Computed values

DFT (r2SCAN) run on CrLaC2 [#38] finished: E(lowest non-FM order) − E(FM) = -31 meV per magnetic atom